DFT results

Q: What does r²SCAN give for AgScInAl intermetallic in Pmmm?
A: The volume of the conventional unit cell is 77.31 Å³ and the number of atoms in the cell is 4.